DFT results

monoclinic In2Al4N3P3 [Cm, #8]
functional: DFT-HSE06
calculated smallest direct gap: 0.755 eV